We ran r²SCAN on Zr6RuIr (space group I4/mmm) and found that its unscreened Drude plasma energy is 3.92 eV, its minimum unscreened ħω_p over polarizations is 3.03 eV, its position of the lowest plasmon resonance is 13.09 eV, its solar absorptance of an opaque sample is 39 %, its VLT (10 nm film) is 18 % and its width of the hyperbolic region is 0.00 eV.
When ScMgZn4 (space group P6/mmm) is calculated with r²SCAN, the unscreened Drude plasma energy is 5.99 eV, the minimum unscreened ħω_p over polarizations is 5.58 eV, the position of the lowest plasmon resonance is 13.36 eV, the quasi-static Q_LSPR (−ε1/ε2) at 633 nm is 0.21, the solar absorptance of an opaque sample is 38 % and the VLT (10 nm film) is 31 %.
We ran r²SCAN on Nb14WAu (space group Cmmm) and found that its unscreened Drude plasma energy is 5.28 eV, its minimum unscreened ħω_p over polarizations is 4.70 eV, its position of the lowest plasmon resonance is 11.87 eV, its quasi-static Q_LSPR (−ε1/ε2) at 633 nm is 0.37, its solar absorptance of an opaque sample is 31 % and its VLT (10 nm film) is 19 %.
When Ti3SbN (space group C2/m) is calculated with r²SCAN, the unscreened Drude plasma energy is 2.38 eV, the minimum unscreened ħω_p over polarizations is 2.22 eV, the position of the lowest plasmon resonance is 16.94 eV, the solar absorptance of an opaque sample is 44 %, the VLT (10 nm film) is 22 % and the width of the hyperbolic region is 0.00 eV.
When Fe3Si (space group I4/mmm) is calculated with r²SCAN, the unscreened Drude plasma energy is 4.08 eV, the minimum unscreened ħω_p over polarizations is 3.39 eV, the position of the lowest plasmon resonance is 19.53 eV, the quasi-static Q_LSPR (−ε1/ε2) at 633 nm is 0.37, the solar absorptance of an opaque sample is 36 % and the VLT (10 nm film) is 21 %.
When YScAsTe (space group R3m) is calculated with r2SCAN+rVV10, the unscreened Drude plasma energy is 2.94 eV, the minimum unscreened ħω_p over polarizations is 1.46 eV, the position of the lowest plasmon resonance is 0.88 eV, the interband transition threshold is 0.95 eV, the width of the transparency window above the plasmon is 0.07 eV and the solar absorptance of an opaque sample is 62 %.
When Tm2Ni2Sn (space group P4/mbm) is calculated with r²SCAN, the unscreened Drude plasma energy is 4.23 eV, the minimum unscreened ħω_p over polarizations is 3.33 eV, the position of the lowest plasmon resonance is 15.30 eV, the quasi-static Q_LSPR (−ε1/ε2) at 633 nm is 0.11, the solar absorptance of an opaque sample is 40 % and the VLT (10 nm film) is 25 %.
We ran r²SCAN on MnCuGa (space group P63/mmc) and found that its unscreened Drude plasma energy is 3.91 eV, its position of the lowest plasmon resonance is 14.43 eV, its solar absorptance of an opaque sample is 43 %, its VLT (10 nm film) is 22 % and its average interband ε₂ between 800 and 2500 nm is 33.
When CuHgCr4S8 (space group F-43m) is calculated with r²SCAN, the unscreened Drude plasma energy is 1.44 eV, the position of the lowest plasmon resonance is 20.21 eV, the solar absorptance of an opaque sample is 70 %, the VLT (10 nm film) is 49 % and the average interband ε₂ between 800 and 2500 nm is 3.5.
When CaPd3 (space group R-3m) is calculated with r²SCAN, the unscreened Drude plasma energy is 3.26 eV, the minimum unscreened ħω_p over polarizations is 2.56 eV, the position of the lowest plasmon resonance is 8.82 eV, the quasi-static Q_LSPR (−ε1/ε2) at 633 nm is 0.46, the solar absorptance of an opaque sample is 38 % and the VLT (10 nm film) is 28 %.
We ran r²SCAN on Y5AgAu4 (space group P4/mmm) and found that its unscreened Drude plasma energy is 5.11 eV, its minimum unscreened ħω_p over polarizations is 4.74 eV, its position of the lowest plasmon resonance is 11.11 eV, its quasi-static Q_LSPR (−ε1/ε2) at 633 nm is 0.69, its solar absorptance of an opaque sample is 38 % and its VLT (10 nm film) is 56 %.
We ran r2SCAN+rVV10 on Y6Sb5Se (space group C2/m) and found that its unscreened Drude plasma energy is 3.10 eV, its minimum unscreened ħω_p over polarizations is 3.03 eV, its position of the lowest plasmon resonance is 0.82 eV, its width of the transparency window above the plasmon is 0.15 eV, its solar absorptance of an opaque sample is 62 % and its VLT (10 nm film) is 36 %.
We ran r²SCAN on CaCu4Al6 (space group P-6m2) and found that its unscreened Drude plasma energy is 4.78 eV, its minimum unscreened ħω_p over polarizations is 4.14 eV, its position of the lowest plasmon resonance is 15.45 eV, its quasi-static Q_LSPR (−ε1/ε2) at 633 nm is 0.33, its solar absorptance of an opaque sample is 32 % and its VLT (10 nm film) is 17 %.
When NdCu4P2 (space group Pnnm) is calculated with r²SCAN, the unscreened Drude plasma energy is 2.28 eV, the position of the lowest plasmon resonance is 16.60 eV, the solar absorptance of an opaque sample is 49 %, the VLT (10 nm film) is 26 %, the width of the hyperbolic region is 0.00 eV and the average interband ε₂ between 800 and 2500 nm is 29.
When CaMg4In15 (space group P4/mmm) is calculated with r²SCAN, the unscreened Drude plasma energy is 7.15 eV, the minimum unscreened ħω_p over polarizations is 6.49 eV, the position of the lowest plasmon resonance is 11.35 eV, the quasi-static Q_LSPR (−ε1/ε2) at 633 nm is 2.4, the solar absorptance of an opaque sample is 12 % and the VLT (10 nm film) is 16 %.
When Mg6PtAu2 (space group Immm) is calculated with r²SCAN, the unscreened Drude plasma energy is 6.48 eV, the minimum unscreened ħω_p over polarizations is 6.39 eV, the position of the lowest plasmon resonance is 8.93 eV, the quasi-static Q_LSPR (−ε1/ε2) at 633 nm is 1.6, the solar absorptance of an opaque sample is 22 % and the VLT (10 nm film) is 29 %.
When Fe6RhIr (space group P4/mmm) is calculated with r²SCAN, the unscreened Drude plasma energy is 5.27 eV, the position of the lowest plasmon resonance is 15.69 eV, the quasi-static Q_LSPR (−ε1/ε2) at 633 nm is 0.19, the solar absorptance of an opaque sample is 38 %, the VLT (10 nm film) is 21 % and the width of the hyperbolic region is 0.00 eV.
We ran r²SCAN on NbIr2Zn (space group I4/mmm) and found that its unscreened Drude plasma energy is 5.48 eV, its minimum unscreened ħω_p over polarizations is 3.35 eV, its position of the lowest plasmon resonance is 14.20 eV, its solar absorptance of an opaque sample is 43 %, its VLT (10 nm film) is 16 % and its width of the hyperbolic region is 0.72 eV.
When ScHf2Ru3 (space group P4/mmm) is calculated with r²SCAN, the unscreened Drude plasma energy is 5.42 eV, the minimum unscreened ħω_p over polarizations is 5.30 eV, the position of the lowest plasmon resonance is 12.37 eV, the solar absorptance of an opaque sample is 47 %, the VLT (10 nm film) is 24 % and the width of the hyperbolic region is 0.00 eV.
We ran r²SCAN on UCo4B (space group P6/mmm) and found that its unscreened Drude plasma energy is 3.29 eV, its minimum unscreened ħω_p over polarizations is 2.79 eV, its position of the lowest plasmon resonance is 15.80 eV, its solar absorptance of an opaque sample is 38 %, its VLT (10 nm film) is 15 % and its width of the hyperbolic region is 0.00 eV.
We ran r²SCAN on BaRhAgSn2 (space group I-4m2) and found that its unscreened Drude plasma energy is 4.41 eV, its minimum unscreened ħω_p over polarizations is 4.26 eV, its position of the lowest plasmon resonance is 11.23 eV, its solar absorptance of an opaque sample is 47 %, its VLT (10 nm film) is 41 % and its width of the hyperbolic region is 0.00 eV.
We ran r²SCAN on ZrCu3 (space group Pmmn) and found that its unscreened Drude plasma energy is 4.17 eV, its minimum unscreened ħω_p over polarizations is 3.45 eV, its position of the lowest plasmon resonance is 14.19 eV, its solar absorptance of an opaque sample is 44 %, its VLT (10 nm film) is 26 % and its width of the hyperbolic region is 0.00 eV.
We ran r²SCAN on Mn3Si (space group Fm-3m) and found that its unscreened Drude plasma energy is 3.15 eV, its position of the lowest plasmon resonance is 21.43 eV, its solar absorptance of an opaque sample is 50 %, its VLT (10 nm film) is 26 % and its average interband ε₂ between 800 and 2500 nm is 27.
When Hf2Pt3Zn2 (space group C2/m) is calculated with r²SCAN, the unscreened Drude plasma energy is 3.37 eV, the minimum unscreened ħω_p over polarizations is 3.10 eV, the position of the lowest plasmon resonance is 12.42 eV, the solar absorptance of an opaque sample is 45 %, the VLT (10 nm film) is 28 % and the width of the hyperbolic region is 0.00 eV.